Calculated properties

## orthorhombic RbPO<sub>2</sub>F<sub>2</sub> (Pnma, No. 62)
DFT (r2SCAN) results
heat capacity per unit mass at constant volume and 298 K: 0.588 J/g·K

## CaMnGeO4 (Pnma)
r2SCAN+U results
heat capacity per unit mass at constant volume and 298 K: 0.585 J/g·K

## Cu3In3O8 (P21/c)
DFT (r2SCAN) results
heat capacity per unit mass at constant volume and 298 K: 0.413 J/g·K

## monoclinic Sn<sub>2</sub>Se<sub>3</sub> (Cc, No. 9)
r2SCAN+rVV10 results
heat capacity per unit mass at constant volume and 298 K: 0.253 J/g·K